Simulation summary

r²SCAN run on K₂CaCu₆O₂(AsO₄)₄ in C2 finished: cell volume = 840.1 Å³, number of formula units Z = 2
PBEsol run on vacancy-ordered double perovskite Cs₂PtCl₆ finished: volume of the conventional unit cell (Z = 4) = 1055 Å³
rev-vdW-DF2 run on Ag₂CuAl in P4/mmm finished: cell volume (Z = 1) = 61.03 Å³
SevenNet-l3i5 (machine-learned potential) run on Pb₂AlTaO₆ in Fm3̄m finished: unit-cell volume = 497.2 Å³, number of atoms in the cell = 40
r2SCAN+rVV10 run on AgSe in Cmcm finished: volume of the unit cell = 586.3 Å³, number of formula units Z = 12
HSE06 run on ZrNbRuC in P6̄m2 finished: unit-cell volume = 115.0 Å³, number of atoms in the cell = 8
rev-vdW-DF2 run on AgNi3Al4 in P4/mmm finished: unit cell volume (8 atoms) = 103.6 Å³
RPBE run on spinel CdCr₂O₄ in Fd3̄m finished: cell volume V = 672.6 Å³, number of formula units Z = 8, volume per atom = 12.01 Å³
MACE-MPA-0+D3(BJ) (machine-learned potential) run on BaPbZr2O6 in Pmm2 finished: cell volume V (Z = 1) = 150.7 Å³, volume per atom = 15.07 Å³
PET-OMat-S (machine-learned potential) run on MgIn2Sn in Cmmm finished: unit cell volume = 207.0 Å³, number of formula units Z = 2, volume per atom = 25.87 Å³
r²SCAN run on MgGeN₂ in P3m1 finished: volume of the unit cell (4 atoms) = 47.72 Å³
r²SCAN run on NiCu₃Al₆ in P3m1 finished: unit cell volume (10 atoms) = 142.5 Å³